DFT results

Formula, Symmetry, Functional, Remark, Result
L12 ScAl3, -, optB86b-vdW, -, unit-cell volume (Z = 1) 68.45 Å³; volume per atom 17.11 Å³
Fe5 In2 Si1, Fmmm, DFT-PBEsol, not the ground state, unit-cell volume 399.1 Å³; number of formula units Z 4
Al2 Sc1, P6/mmm, DFT (LDA), -, unit-cell volume 52.27 Å³; number of formula units Z 1
Bi1 Ca1 O4 Sb1, C2/m, SevenNet-l3i5 (machine-learned potential), -, unit-cell volume (Z = 4) 488.3 Å³
Ni1 Pt1 Sn2 Zr2, R3m, DFT-PBE, -, "unit-cell volume (hexagonal axes, Z = 3) 373.1 Å³; volume per atom 20.73 Å³"
As1 Au1 Ca1, P63mc, BEEF-vdW, -, unit-cell volume 141.5 Å³; number of atoms in the cell 6
Co2 Ni1 Ru1 Si8, Cm, DFT-PBEsol, -, unit-cell volume (Z = 2) 315.7 Å³; volume per atom 13.16 Å³
La4Ac2B2N7, C2/m, DFT-PBEsol, -, unit-cell volume 476.7 Å³; number of atoms in the cell 30
L21 Co2FeAl, -, DFT-PBE, -, unit-cell volume (16 atoms) 186.2 Å³
Al3 As2 In1 N2, P3m1, DFT-r2SCAN, -, unit-cell volume (8 atoms) 140.3 Å³
Ge2 Ir1 La1 Mg1, I-4m2, DFT-HSE06, -, unit-cell volume (10 atoms) 195.2 Å³
V3Zn6Al2Ga, C2/m, r2SCAN+SOC, -, unit-cell volume (24 atoms) 329.1 Å³
δ-K3AlF6, -, DFT-r2SCAN, -, unit-cell volume (Z = 4) 623.0 Å³
Ni1 S4 Zr2, Cm, DFT-r2SCAN, -, unit-cell volume 271.0 Å³; number of formula units Z 2
B1 C1 Ti2, R-3m, DFT-r2SCAN, -, unit-cell volume (hexagonal axes) 257.0 Å³; number of formula units Z 6; volume per atom 10.71 Å³
Hg1 O4 Sb1 V1, P4322, PBE+U, -, unit-cell volume 470.1 Å³; number of formula units Z 4
Ni2O3, Fdd2, r2SCAN+U, -, unit-cell volume (40 atoms) 355.6 Å³; volume per atom 8.890 Å³
F7 H1 K2 Ti1, P21/m, r2SCAN+U+rVV10, -, unit-cell volume 304.9 Å³; number of formula units Z 2; volume per atom 13.86 Å³
HgZn13Ga2Al2S16Cl8, P-4, r2SCAN+rVV10, -, unit-cell volume 902.6 Å³; number of atoms in the cell 42
Ce1 In1 O1 Se2, P4/nmm, DFT-PBEsol, -, unit-cell volume (Z = 2) 209.7 Å³
Hf2S3Te, Pm, BEEF-vdW, -, unit-cell volume 160.5 Å³; number of atoms in the cell 6
As1 Cl2 Cs1 Sr2, P-6m2, DFT-PBEsol, -, unit-cell volume (6 atoms) 199.3 Å³
Hg1 Se2 Sr1, Pmc21, r2SCAN+rVV10, -, unit-cell volume (16 atoms) 451.5 Å³
Ca1 La1 Ru2 Sn2, P4mm, HSE12s, -, unit-cell volume (Z = 1) 146.0 Å³
Ag2 Li1 Zn1, Fm-3m, SevenNet-0 (machine-learned potential), -, unit-cell volume (16 atoms) 255.8 Å³
Al5 Co2 Ti1, I4/mmm, DFT-r2SCAN, -, unit-cell volume 216.3 Å³; number of formula units Z 2; volume per atom 13.52 Å³
Pb1 S1 Se3 Zn3, P3m1, DFT-r2SCAN, -, unit-cell volume (Z = 1) 200.6 Å³
Hf1 P6 Sc3 Zr2, C2/m, DFT-HSE06, -, unit-cell volume 438.4 Å³; number of atoms in the cell 24; volume per atom 18.26 Å³
Cd1 Zr4, I4/mmm, DFT-PBEsol, -, unit-cell volume 216.9 Å³; number of formula units Z 2
Ba35 Mg1 O36, P3m1, r2SCAN0, -, unit-cell volume (72 atoms) 1456 Å³
Al1 O3 Y1, R-3c, DFT-PBEsol, -, unit-cell volume (hexagonal axes) 301.4 Å³; number of formula units Z 6
Lu2(CN2)3, C2/m, rev-vdW-DF2, -, unit-cell volume (22 atoms) 336.4 Å³